Simulation summary

formula; symmetry; functional; result
TiAg2; P6/mmm, No. 191; r2SCAN; "electric field gradient V_zz at Ti -0.45 ×10²¹ V/m²; electric field gradient asymmetry η at the titanium nucleus 0.00; magnitude of the Ti quadrupole coupling constant 2.67 MHz; highest Ti NQR frequency 0.573 MHz; electric field gradient V_zz at Ag 5.58 ×10²¹ V/m²; electric field gradient asymmetry η at the silver nucleus 0.00"
La2AgZn5; Cmcm; r2SCAN; "electric field gradient V_zz at Ag 13.9 ×10²¹ V/m²; electric field gradient asymmetry η at the silver nucleus 0.43"
Pd2RhSn; P4/mmm; r2SCAN; "electric field gradient V_zz at Sn 3.73 ×10²¹ V/m²; electric field gradient asymmetry η at the tin nucleus 0.00"
NaIn(IO3)4; P21/c, No. 14; r2SCAN+rVV10; "electric field gradient V_zz at Na -1.34 ×10²¹ V/m²; electric field gradient asymmetry η at the sodium nucleus 0.84; magnitude of the Na quadrupole coupling constant 3.36 MHz; highest Na NQR frequency 1.87 MHz; electric field gradient V_zz at In -4.58 ×10²¹ V/m²; electric field gradient asymmetry η at the indium nucleus 0.73"
PbCoHBP2O9; P-1, No. 2; r2SCAN+U; "electric field gradient V_zz at Pb -7.84 ×10²¹ V/m²; electric field gradient asymmetry η at the lead nucleus 0.90; electric field gradient V_zz at Co 9.20 ×10²¹ V/m²; electric field gradient asymmetry η at the cobalt nucleus 0.31; magnitude of the Co quadrupole coupling constant 93.4 MHz; highest Co NQR frequency 19.8 MHz"
MgP; P42/mnm, No. 136; r2SCAN; "electric field gradient V_zz at Mg -0.56 ×10²¹ V/m²; electric field gradient asymmetry η at the magnesium nucleus 0.00; magnitude of the Mg quadrupole coupling constant 2.69 MHz; highest Mg NQR frequency 0.808 MHz; electric field gradient V_zz at P 11.1 ×10²¹ V/m²; electric field gradient asymmetry η at the phosphorus nucleus 0.05"
La2Pd3AuAs4; P-4m2, No. 115; r2SCAN; "electric field gradient V_zz at La -1.93 ×10²¹ V/m²; electric field gradient asymmetry η at the lanthanum nucleus 0.48; magnitude of the La quadrupole coupling constant 9.63 MHz; highest La NQR frequency 2.02 MHz"
PdZr2Se6; C2/m; r2SCAN+rVV10; "electric field gradient V_zz at Zr 5.17 ×10²¹ V/m²; electric field gradient asymmetry η at the zirconium nucleus 0.36; magnitude of the Zr quadrupole coupling constant 22.0 MHz; highest Zr NQR frequency 6.44 MHz"
C17H15BrO3; P-1, No. 2; r2SCAN+rVV10; "electric field gradient V_zz at Br 75.7 ×10²¹ V/m²; electric field gradient asymmetry η at the bromine nucleus 0.14; magnitude of the Br quadrupole coupling constant 565 MHz; highest Br NQR frequency 283 MHz"
MgPtGa5; P4/mmm, No. 123; r2SCAN; "electric field gradient V_zz at Mg -0.10 ×10²¹ V/m²; electric field gradient asymmetry η at the magnesium nucleus 0.00; magnitude of the Mg quadrupole coupling constant 0.469 MHz; highest Mg NQR frequency 0.141 MHz"
MnPd5Au6; Immm; r2SCAN; "electric field gradient V_zz at Mn 1.10 ×10²¹ V/m²; electric field gradient asymmetry η at the manganese nucleus 0.44; magnitude of the Mn quadrupole coupling constant 8.76 MHz; highest Mn NQR frequency 2.54 MHz"
MAX-phase V2GeC; -; r2SCAN; "electric field gradient V_zz at V 0.25 ×10²¹ V/m²; electric field gradient asymmetry η at the vanadium nucleus 0.00; magnitude of the V quadrupole coupling constant 0.317 MHz; highest V NQR frequency 0.068 MHz; electric field gradient V_zz at Ge -17.2 ×10²¹ V/m²; electric field gradient asymmetry η at the germanium nucleus 0.00"
SrNbSbO6; P-31c, No. 163; r2SCAN; "electric field gradient V_zz at Sr -1.57 ×10²¹ V/m²; electric field gradient asymmetry η at the strontium nucleus 0.00; magnitude of the Sr quadrupole coupling constant 11.5 MHz; highest Sr NQR frequency 1.92 MHz; electric field gradient V_zz at Nb 4.11 ×10²¹ V/m²; electric field gradient asymmetry η at the niobium nucleus 0.00"
Tl3IClF; P21/m, No. 11; r2SCAN+rVV10; "electric field gradient V_zz at I -5.22 ×10²¹ V/m²; electric field gradient asymmetry η at the iodine nucleus 0.90; magnitude of the I quadrupole coupling constant 86.9 MHz; highest I NQR frequency 23.3 MHz; electric field gradient V_zz at Cl -1.23 ×10²¹ V/m²; electric field gradient asymmetry η at the chlorine nucleus 0.58"
Na2BePH; P21/m, No. 11; r2SCAN; "electric field gradient V_zz at Be 1.10 ×10²¹ V/m²; electric field gradient asymmetry η at the beryllium nucleus 0.34; magnitude of the Be quadrupole coupling constant 1.41 MHz; highest Be NQR frequency 0.718 MHz; electric field gradient V_zz at P 3.08 ×10²¹ V/m²; electric field gradient asymmetry η at the phosphorus nucleus 0.31"
Cr2Ru2N; R-3m; r2SCAN; "electric field gradient V_zz at Cr -1.62 ×10²¹ V/m²; electric field gradient asymmetry η at the chromium nucleus 0.84; magnitude of the Cr quadrupole coupling constant 5.86 MHz; highest Cr NQR frequency 3.26 MHz; electric field gradient V_zz at Ru 0.97 ×10²¹ V/m²; electric field gradient asymmetry η at the ruthenium nucleus 0.95"
lithium hexafluoroarsenate(V); R-3, No. 148; r2SCAN; "electric field gradient V_zz at Li -0.015 ×10²¹ V/m²; electric field gradient asymmetry η at the lithium nucleus 0.00; magnitude of the Li quadrupole coupling constant 0.015 MHz; highest Li NQR frequency 0.007 MHz; electric field gradient V_zz at As -0.25 ×10²¹ V/m²; electric field gradient asymmetry η at the arsenic nucleus 0.00"
PrCo3Ga2; P6/mmm; r2SCAN; "electric field gradient V_zz at Ga -9.33 ×10²¹ V/m²; electric field gradient asymmetry η at the gallium nucleus 0.76; magnitude of the Ga quadrupole coupling constant 38.6 MHz; highest Ga NQR frequency 21.1 MHz"
AgTiMoO6; P1; r2SCAN; "electric field gradient V_zz at Mo 7.56 ×10²¹ V/m²; electric field gradient asymmetry η at the molybdenum nucleus 0.91; magnitude of the Mo quadrupole coupling constant 4.02 MHz; highest Mo NQR frequency 1.08 MHz"
Ti5In2Si2; Cmce, No. 64; r2SCAN; "electric field gradient V_zz at In 13.6 ×10²¹ V/m²; electric field gradient asymmetry η at the indium nucleus 0.28; magnitude of the In quadrupole coupling constant 254 MHz; highest In NQR frequency 42.1 MHz; electric field gradient V_zz at Si 1.16 ×10²¹ V/m²; electric field gradient asymmetry η at the silicon nucleus 0.40"
Nb2Ni3Ga; Fmmm, No. 69; r2SCAN; "electric field gradient V_zz at Ga 7.03 ×10²¹ V/m²; electric field gradient asymmetry η at the gallium nucleus 0.25; magnitude of the Ga quadrupole coupling constant 29.1 MHz; highest Ga NQR frequency 14.7 MHz"
C18H11ClN3O4Re; P-1; r2SCAN+rVV10; "electric field gradient V_zz at Re 16.3 ×10²¹ V/m²; electric field gradient asymmetry η at the rhenium nucleus 0.65; magnitude of the Re quadrupole coupling constant 764 MHz; highest Re NQR frequency 214 MHz; electric field gradient V_zz at Cl 11.0 ×10²¹ V/m²; electric field gradient asymmetry η at the chlorine nucleus 0.40"
BaSr4Cu2N4; P4/ncc, No. 130; r2SCAN; "electric field gradient V_zz at N -1.94 ×10²¹ V/m²; electric field gradient asymmetry η at the nitrogen nucleus 0.53; magnitude of the N quadrupole coupling constant 0.958 MHz; highest N NQR frequency 0.847 MHz"
SrPdSnSb; Cmcm, No. 63; r2SCAN+rVV10; "electric field gradient V_zz at Sr 2.34 ×10²¹ V/m²; electric field gradient asymmetry η at the strontium nucleus 0.01; magnitude of the Sr quadrupole coupling constant 17.2 MHz; highest Sr NQR frequency 2.87 MHz; electric field gradient V_zz at Pd 1.26 ×10²¹ V/m²; electric field gradient asymmetry η at the palladium nucleus 0.46"
Rh7Pt4Ga; P-1; r2SCAN; "electric field gradient V_zz at Ga 0.56 ×10²¹ V/m²; electric field gradient asymmetry η at the gallium nucleus 0.63; magnitude of the Ga quadrupole coupling constant 2.33 MHz; highest Ga NQR frequency 1.24 MHz"
eta-carbide W3Ni3C; -; r2SCAN; "electric field gradient V_zz at W 25.1 ×10²¹ V/m²; electric field gradient asymmetry η at the tungsten nucleus 0.45; electric field gradient V_zz at C -0.04 ×10²¹ V/m²"
CaBi2TeO8; Cmmm, No. 65; r2SCAN; "electric field gradient V_zz at Ca 5.64 ×10²¹ V/m²; electric field gradient asymmetry η at the calcium nucleus 0.36; magnitude of the Ca quadrupole coupling constant 5.57 MHz; highest Ca NQR frequency 1.18 MHz; electric field gradient V_zz at Bi -19.9 ×10²¹ V/m²; electric field gradient asymmetry η at the bismuth nucleus 0.03"
Zr2CoCuZn; P21/m, No. 11; r2SCAN; "electric field gradient V_zz at Co 7.76 ×10²¹ V/m²; electric field gradient asymmetry η at the cobalt nucleus 0.40; magnitude of the Co quadrupole coupling constant 78.8 MHz; highest Co NQR frequency 16.6 MHz; electric field gradient V_zz at Cu 2.08 ×10²¹ V/m²; electric field gradient asymmetry η at the copper nucleus 0.64"
V5CoIr4; P4/mmm, No. 123; r2SCAN; "electric field gradient V_zz at Co 3.96 ×10²¹ V/m²; electric field gradient asymmetry η at the cobalt nucleus 0.00; magnitude of the Co quadrupole coupling constant 40.2 MHz; highest Co NQR frequency 8.61 MHz"
K2ThGe2O6; C2/m, No. 12; r2SCAN; "electric field gradient V_zz at K -0.87 ×10²¹ V/m²; electric field gradient asymmetry η at the potassium nucleus 0.37; magnitude of the K quadrupole coupling constant 1.27 MHz; highest K NQR frequency 0.650 MHz; electric field gradient V_zz at Th -8.34 ×10²¹ V/m²; electric field gradient asymmetry η at the thorium nucleus 0.53"
IrAsBr2; P3m1, No. 156; r2SCAN+rVV10; "electric field gradient V_zz at As 21.2 ×10²¹ V/m²; electric field gradient asymmetry η at the arsenic nucleus 0.00; magnitude of the As quadrupole coupling constant 160 MHz; highest As NQR frequency 79.8 MHz"
Ga3I2Br; Cmcm, No. 63; r2SCAN+rVV10; "electric field gradient V_zz at I 29.3 ×10²¹ V/m²; electric field gradient asymmetry η at the iodine nucleus 0.03; magnitude of the I quadrupole coupling constant 487 MHz; highest I NQR frequency 146 MHz; electric field gradient V_zz at Br -28.0 ×10²¹ V/m²; electric field gradient asymmetry η at the bromine nucleus 0.02"